Calculated properties

1. NbWMn2 in Fm-3m: MACE-MPA-0 (machine-learned potential) volume per atom 14.0 Å³/atom
2. Ge₂SiAs₃ in C2/m: r2SCAN+rVV10 E_hull 4 meV/atom, atomisation energy per atom 3.76 eV atom⁻¹, ρ 4.71 g/cc
3. rhombohedral NaSmSe₂ in R3̄m, magnesium incorporated on the samarium sublattice, Δμ at the growth limit of lowest defect ΔH_f: r2SCAN+rVV10 with HSE06 band edges defect formation energy at mid-gap 0.03 eV
4. InCu₄Tb in F4̄3m, (110) slab, terminated by TbCu₂In over 2 Cu: r²SCAN WF 3.79 eV
5. KVNiAs2 in I-4m2: r²SCAN E_hull 0.0 meV/atom, atomisation energy per atom 3.76 eV atom⁻¹, ρ 4.73 g/cc
6. Y₆Si₂SeS₃ in C2/m: r²SCAN formation energy per atom -1.82 eV atom⁻¹
7. SnPtS₄ in C2/m, holes: HSE06+SOC largest ratio of power factor to scattering time at room temperature 8.0 ×10¹⁰ W/(m K² s), largest ratio of power factor to scattering time at 600 K 21 ×10¹⁰ W/(m K² s), largest ratio of power factor to scattering time at 900 K 33 ×10¹⁰ W/(m K² s)
8. GaCo₄S₈ in F4̄3m: r²SCAN total magnetic moment per atom 0.07 μ_B/atom
9. Ta2VMoGa2 in P-4m2: PET-OMat-S (machine-learned potential) formation energy per atom -0.18 eV atom⁻¹
10. Co₂ZrY₂ in Immm: r²SCAN electronic DOS at the Fermi energy 0.84 per eV per atom
11. amorphous Si3N4, interstitial Ag: HSE (remark: this method missed its lab check in oxides; a learned potential made the glass; only 2 of 6 sites gave a value) standard deviation of the vertical +1 → +2 trap level above the valence band edge, taken over sites 0.26 eV
12. AlCo₆Ti in P4/mmm: r²SCAN Drude plasma frequency 3.71 eV, Fermi-surface rms average of vF 3.68 ×10⁵ m/s, product of resistivity and mean free path 14.4 ×10⁻¹⁶ Ω m², min. plasma freq. 3.14 eV, ħω_p (max) 3.97 eV, electrical resistivity times electron mean free path (ρ·λ) for transport along the best axis 12.3 ×10⁻¹⁶ Ω m²